monoclinic SnPt2S2Te3Se (Cm, #8)
functional: r2SCAN+D3(BJ)
density ρ: 7.771 g/cm³
average nearest-neighbor distance ⟨dNN⟩: 2.530 Å
cell length a: 13.17 Å
lattice parameter b: 3.883 Å
c: 8.813 Å
angle β between the conventional lattice vectors a and c: 101.1 degrees

Cu7P (Fm-3m), no spin
functional: r2SCAN+rVV10
density ρ: 8.63 g/cm³
atomisation energy per atom: 4.04 eV atom⁻¹
D(EF): 0.27 per eV per atom

amorphous Ta0.74Si0.26O2.37
functional: r2SCAN+rVV10
remark: a learned potential made the glass
density ρ: 5.87 g/cm³

rhombohedral ordered Hf1.5Zr0.5C (R-3m, #166)
functional: DFT-r2SCAN
density ρ: 10.87 g/cm³
decomposition energy ΔEd (compound minus competing phases): 44 meV/atom
atomisation energy per atom: 7.40 eV atom⁻¹
D(EF): 0.57 per eV per atom

amorphous Hf0.4La0.36Zr0.24O1.82
functional: r2SCAN+rVV10
remark: a learned potential made the glass
density ρ: 7.156 g/cm³
tensile modulus: 114 GPa
average cation coordination number: 6.49
average distance between bonded atoms: 2.255 Å
E_form: -3.74 eV atom⁻¹

tetragonal PbLa2Te4 (I-42d, #122)
functional: optB86b-vdW
density ρ: 7.29 g/cm³
decomposition energy ΔEd (compound minus competing phases): 19 meV/atom

amorphous Sb33Se11Si25Te31
functional: r2SCAN+rVV10
remark: a learned potential made the glass
density ρ: 4.926 g/cm³
tensile modulus: 25.619 GPa
mean coordination number: 2.879
average distance between bonded atoms: 2.641 Å
E_form: 0.005 eV atom⁻¹

rhombohedral Sr7V4O17 (R-3m, #166)
functional: r2SCAN+rVV10
density ρ: 4.11 g/cm³
decomposition energy ΔEd (compound minus competing phases): 89 meV/atom
atomisation energy per atom: 5.98 eV atom⁻¹